Cu6Ru6NbIr3 (space group P3m1) / PET-OMat-S (machine-learned potential) / unit cell volume (Z = 1) 219.0 Å³